Simulation summary

r²SCAN predicts that Pr12Ni6Ga (Im-3) has a cell volume of 1020 Å³, a number of atoms in the cell of 38 and a volume per atom of 26.84 Å³. vdW-DF-cx predicts that Mo (Im-3m) has a cell volume (2 atoms) of 30.76 Å³.